First-principles data

According to r²SCAN, Y2S3 (R-3c) has a cell volume (hexagonal axes) of 762.1 Å³ and a number of formula units Z of 6.

According to r2SCAN+rVV10, Ge2H2Cl4 (P21/c) has a cell volume (16 atoms) of 366.8 Å³.

At the PBE level, ZrTi5N6 (C2/m) shows a cell volume of 241.1 Å³ and a number of atoms in the cell of 24.

According to PBE+D3(BJ), InSbTe3 (R3m) has a cell volume (hexagonal axes, 15 atoms) of 461.9 Å³ and a volume per atom of 30.79 Å³.

At the r²SCAN level, Ta2Os (P4/nmm) shows a cell volume (6 atoms) of 100.3 Å³.

According to r²SCAN, VRh2Cu (Fm-3m) has a cell volume (Z = 4) of 207.4 Å³ and a volume per atom of 12.96 Å³.

According to PET-OMAD-S (machine-learned potential), NiCuAl (P3m1) has a cell volume (Z = 1) of 36.16 Å³.

According to r²SCAN, Sr6HfO8 (Fm-3m) has a cell volume (60 atoms) of 1040 Å³ and a volume per atom of 17.34 Å³.

According to r²SCAN, Li5CuAl2 (R3m) has a cell volume (hexagonal axes) of 361.9 Å³ and a number of atoms in the cell of 24.

At the SevenNet-l3i5 (machine-learned potential) level, PtAgIn4 (P4/mmm) shows a cell volume of 146.6 Å³ and a number of atoms in the cell of 6.

At the r2SCAN+U level, KFe2SbO5 (P2/c) shows a cell volume (Z = 2) of 271.8 Å³.

According to PBE, Cs2PbSnCl6 (P4/mmm) has a cell volume of 372.4 Å³ and a number of atoms in the cell of 10.